Simulation summary

r2SCAN meta-GGA predicts that the lanthanum iridium gold nitride La5IrAu2N [Cmc2_1] has an orbital-resolved DOS at EF for La 5d (eV⁻¹ per La atom) of 0.82, an orbital-resolved DOS at EF for La 4f (eV⁻¹ per La atom) of 0.086, an orbital-resolved DOS at EF for Ir 5d (eV⁻¹ per Ir atom) of 0.15, an orbital-resolved DOS at EF for Au 5d (eV⁻¹ per Au atom) of 0.046 and an orbital-resolved DOS at EF for N 2p (eV⁻¹ per N atom) of 0.094.